Calculated properties

Crystal  Symmetry  Theory  Energy above hull (E_hull) [meV/atom]  Atomisation energy per atom [eV/atom]  DOS at the Fermi level [per eV per atom]  Unrenormalized Sommerfeld coefficient γ0 [mJ/(mol K²)]  Density [g/cm³]
hexagonal Zr3Se4  P63/m, no. 176  r²SCAN+rVV10  41  5.67  0.22  3.64  5.57